First-principles data

Within DFT-LDA, RuW2 [I4/mmm] is found to have a unit-cell volume of 89.11 Å³ and a number of atoms in the cell of 6.
NaCl [P63/mmc] was studied in r2SCAN meta-GGA, where its unit-cell volume equals 107.6 Å³ and its number of formula units Z equals 2.
Within DFT-LDA, Pb7STe6 [R-3m] is found to have a unit-cell volume (hexagonal axes) of 1296 Å³ and a number of atoms in the cell of 42.
Within r2SCAN meta-GGA, Ir2RuCsAs3 [C2] is found to have a unit-cell volume of 737.5 Å³ and a number of atoms in the cell of 28.
Within r2SCANh, BiSnRb [C222_1] is found to have a unit-cell volume of 951.6 Å³ and a number of formula units Z of 8.
Within r2SCAN meta-GGA, WSi2N4 [P-6m2] is found to have a unit-cell volume (Z = 1) of 78.96 Å³ and a volume per atom of 11.28 Å³.
MoTiBi2O8 [C2] was studied in DFT (PBE), where its unit-cell volume equals 324.5 Å³, its number of atoms in the cell equals 24 and its volume per atom equals 13.52 Å³.
vacancy-ordered double perovskite Rb2SeBr6 was studied in r2SCAN meta-GGA, where its unit-cell volume (36 atoms) equals 1199 Å³.
Within PET-OMat-S+D3(BJ) (machine-learned potential), MoLi2F6 [P4_2/mnm] is found to have a unit-cell volume of 203.8 Å³ and a number of formula units Z of 2.
Within DFT (PBE), LiSbSe2 [Pmmm] is found to have a unit-cell volume of 92.97 Å³ and a number of atoms in the cell of 4.
Within PET-OMat-S+D3(BJ) (machine-learned potential), Se [P3_221] is found to have a unit-cell volume (9 atoms) of 247.2 Å³ and a volume per atom of 27.47 Å³.
Within MACE-MPA-0 (machine-learned potential), hexagonal diamond (C) is found to have a unit-cell volume of 23.13 Å³, a number of atoms in the cell of 4 and a volume per atom of 5.783 Å³.
Within PET-OMat-S+D3(BJ) (machine-learned potential), Ga2TeS [P-6m2] is found to have a unit-cell volume of 205.2 Å³, a number of formula units Z of 2 and a volume per atom of 25.66 Å³.
BiAgTe2 [P4/mmm] was studied in r2SCAN+rVV10, where its unit-cell volume (Z = 1) equals 117.7 Å³.
Within PET-OMat-S (machine-learned potential), In3Se2S2 [P-1] is found to have a unit-cell volume of 174.3 Å³ and a number of atoms in the cell of 7.
Within DFT-LDA, In7P4As3 [R3m] is found to have a unit-cell volume (hexagonal axes) of 1094 Å³ and a number of formula units Z of 3.
Ta16Ba13O48 [Fm-3m] was studied in r2SCAN meta-GGA, where its unit-cell volume (308 atoms) equals 4275 Å³ and its volume per atom equals 13.88 Å³.
In3Pd4Y2 [Cmce] was studied in r2SCAN meta-GGA, where its unit-cell volume equals 732.2 Å³, its number of formula units Z equals 4 and its volume per atom equals 20.34 Å³.
Within r2SCAN+rVV10, Bi2Mg4RbAs [P4/mmm] is found to have a unit-cell volume (Z = 1) of 235.7 Å³ and a volume per atom of 29.46 Å³.
Within r2SCAN+rVV10, LiGaZrCl6 [P-31c] is found to have a unit-cell volume (18 atoms) of 458.8 Å³.
Within r2SCAN meta-GGA, Co3VTa2 [P6_3/mmc] is found to have a unit-cell volume of 155.2 Å³ and a number of formula units Z of 2.
ordered Hf2Se0.5S0.5 [Amm2] was studied in DFT (PBEsol), where its unit-cell volume (12 atoms) equals 234.6 Å³.
Within r2SCAN+rVV10, GdBrF [R3m] is found to have a unit-cell volume (hexagonal axes) of 194.3 Å³, a number of atoms in the cell of 9 and a volume per atom of 21.59 Å³.
Within r2SCAN meta-GGA, SnZrSi [P4/nmm] is found to have a unit-cell volume of 123.3 Å³ and a number of formula units Z of 2.